NbTi2Si2C5 (space group P3m1, no. 156) by AM05 => unit cell volume (10 atoms) 120.3 Å³
Pt2AgCu2In (space group P3m1, no. 156) by SevenNet-0 (machine-learned potential) => unit cell volume 95.87 Å³, number of formula units Z 1, volume per atom 15.98 Å³
TaWRu6 (space group P4/mmm, no. 123) by PBEsol => unit cell volume (8 atoms) 112.9 Å³
LaHfN2 (space group Fd-3m, no. 227) by r2SCAN => unit cell volume 922.2 Å³, number of formula units Z 16
Ir4Cd2B3 (space group Imm2, no. 44) by r²SCAN+rVV10 => unit cell volume (Z = 2) 234.2 Å³
K2H4CoTe2O10 (space group P-1, no. 2) by N12 => unit cell volume 253.2 Å³, number of formula units Z 1
anti-CdI2-type tantalum hemicarbide by PBE => unit cell volume (Z = 1) 41.93 Å³
wurtzite aluminum antimonide (space group P63mc, no. 186) by PBEsol+D4 => unit cell volume (Z = 2) 114.4 Å³
Sc4AlBN6 (space group P3m1, no. 156) by MACE-MPA-0 (machine-learned potential) => unit cell volume 151.2 Å³, number of atoms in the cell 12, volume per atom 12.60 Å³
Y2FeAl3 (space group R-3m, no. 166) by r2SCAN => unit cell volume (hexagonal axes) 349.9 Å³, number of atoms in the cell 18, volume per atom 19.44 Å³
Ca7NiSc16Se32 (space group C2/m, no. 12) by HSEsol => unit cell volume 2720 Å³, number of formula units Z 2, volume per atom 24.29 Å³
HgClI (space group P-4m2) by LDA (remark: doubtful: it relaxed to a cell whose proportions differ from the given one's by over 8%) => unit cell volume 184.7 Å³, number of formula units Z 2, volume per atom 30.79 Å³
Zn4P (space group Pm-3m, no. 221) by PET-OMAD-S (machine-learned potential) => unit cell volume 97.52 Å³, number of formula units Z 1
HfMoN2O2 (space group C2/m, no. 12) by r2SCAN => unit cell volume (Z = 4) 331.4 Å³, volume per atom 13.81 Å³
KNaN2Cl (space group C2/m, no. 12) by HSE12s => unit cell volume 409.9 Å³, number of formula units Z 4, volume per atom 20.49 Å³
Rb3MnO4 (space group P21/m) by r²SCAN+U => unit cell volume 318.1 Å³, number of formula units Z 2
strontium bromide (space group P63/mmc, no. 194) by SevenNet-l3i5 (machine-learned potential) => unit cell volume (6 atoms) 186.2 Å³
ZrSi4C5 (space group I-4, no. 82) by GFN1-xTB (tight binding) => unit cell volume 241.7 Å³, number of formula units Z 2
Pa2GeSbH2 (space group P-3m1, no. 164) by r2SCAN => unit cell volume (Z = 1) 108.8 Å³, volume per atom 18.13 Å³
PdFe2 (space group C2/c, no. 15) by EAM (force field) => unit cell volume 153.8 Å³, number of atoms in the cell 12, volume per atom 12.82 Å³
Ti3CN (space group P3112, no. 151) by r2SCAN => unit cell volume 175.8 Å³, number of atoms in the cell 15
EuThF6 (space group Cmme, no. 67) by r2SCAN => unit cell volume (Z = 4) 522.6 Å³
sodium hexatitanate (space group C2/m, no. 12) by revTPSS => unit cell volume (Z = 2) 518.7 Å³
ferroelectric tin thiohypodiphosphate by revPBE+D3 => unit cell volume 427.4 Å³, number of formula units Z 2